{"compound": "Ba2(BO3)Br", "space_group": "P-3m1", "method": "r²SCAN", "mean electron effective mass [m_e]": 0.54}
{"compound": "PbSnS2", "space_group": "Amm2", "system": "+0.5% biaxial strain in the (001) plane", "method": "rVV10", "remark": "doubtful", "mean electron effective mass [m_e]": 0.16}
{"compound": "MgZn2Se3", "space_group": "Cm", "method": "WC", "mean electron effective mass [m_e]": 0.12}
{"compound": "KSnAs", "space_group": "R3m", "method": "rMS-RPBEl", "mean electron effective mass [m_e]": 0.09}
{"compound": "CsRbTl2Cl4", "space_group": "P2/m", "method": "r2SCAN+rVV10", "mean electron effective mass [m_e]": 0.52}
{"compound": "Hg3GeO4", "space_group": "P1", "system": "-1.5% equibiaxial strain in (100)", "method": "DFT-LDA", "mean electron effective mass [m_e]": 0.57}
{"compound": "BaCrSe2F", "space_group": "P21/m", "method": "r²SCAN", "mean electron effective mass [m_e]": 0.97}
{"compound": "Cd2HgS2Te", "space_group": "P3m1", "method": "TASK", "remark": "doubtful: the gap is so narrow that the bands may be inverted", "mean electron effective mass [m_e]": 0.09}
{"compound": "Ca2NAt", "space_group": "R-3m", "method": "r²SCAN", "mean electron effective mass [m_e]": 0.27}
{"compound": "Co2ScSbO6", "space_group": "R3", "method": "r2SCAN+U", "mean electron effective mass [m_e]": 0.54}
{"compound": "Au2Ga2S3Te", "space_group": "C2", "method": "DFT-LDA", "mean electron effective mass [m_e]": 0.20}
{"compound": "CuCrO2", "space_group": "C2/m", "method": "r2SCAN+U", "mean electron effective mass [m_e]": 0.98}
{"compound": "XeCl2", "space_group": "I4/mmm", "method": "r2SCAN+D4", "remark": "doubtful", "mean electron effective mass [m_e]": 1.00}
{"compound": "Ba2OS", "space_group": "Cmc21", "method": "r2SCAN+rVV10", "mean electron effective mass [m_e]": 0.57}
{"compound": "α-WSnO4", "system": "under +1.2% shear between [010] and [001]", "method": "r²SCAN", "mean electron effective mass [m_e]": 2.63}
{"compound": "α-PbO2-type GeO2", "method": "r2SCAN+rVV10", "mean electron effective mass [m_e]": 0.25}
{"compound": "GeSb4S7", "space_group": "P-3m1", "system": "-0.75% biaxial strain in the (0001) plane", "method": "GLLB-SC", "mean electron effective mass [m_e]": 0.25}
{"compound": "Ba2Ca2BiTe2Br", "space_group": "I4/mmm", "method": "AM05", "remark": "doubtful", "mean electron effective mass [m_e]": 0.35}
{"compound": "CaLu2S4", "space_group": "Pnma", "method": "r²SCAN", "mean electron effective mass [m_e]": 0.46}
{"compound": "Ba2Ca2As2O", "space_group": "I4/mmm", "method": "r²SCAN", "mean electron effective mass [m_e]": 0.24}
{"compound": "W2MoS4Te2", "space_group": "Cm", "method": "r2SCAN+rVV10", "mean electron effective mass [m_e]": 0.65}
{"compound": "RbInS2", "space_group": "I-4m2", "method": "mBJ", "mean electron effective mass [m_e]": 0.36}
{"compound": "MgZn2Hg2Te5", "space_group": "Imm2", "method": "TM", "mean electron effective mass [m_e]": 0.07}
{"compound": "NaAs3O4I2", "space_group": "Amm2", "system": "external pressure of 8 GPa", "method": "HSE", "mean electron effective mass [m_e]": 0.35}
{"compound": "Rb3Pm2SmS6", "space_group": "C2/m", "method": "r2SCAN+rVV10", "mean electron effective mass [m_e]": 0.55}
{"compound": "C2I4", "space_group": "P21/c", "system": "external pressure of 2 GPa", "method": "r2SCAN+D3(BJ)", "mean electron effective mass [m_e]": 0.85}
{"compound": "FrUSe3", "space_group": "Pm-3m", "method": "r2SCAN+rVV10", "mean electron effective mass [m_e]": 3.80}
{"compound": "Lu2TaNbN4O2", "space_group": "Pm", "method": "HSE", "mean electron effective mass [m_e]": 1.50}
{"compound": "MgMn4O8", "space_group": "C2/m", "method": "r2SCAN+U", "mean electron effective mass [m_e]": 2.40}
{"compound": "K2CN2", "space_group": "C2/m", "method": "optB86b-vdW", "mean electron effective mass [m_e]": 0.71}
{"compound": "AgPt2S3", "space_group": "P-3m1", "method": "r²SCAN", "mean electron effective mass [m_e]": 0.28}
{"compound": "LuSiO", "space_group": "R-3m", "method": "HSE", "remark": "doubtful", "mean electron effective mass [m_e]": 0.83}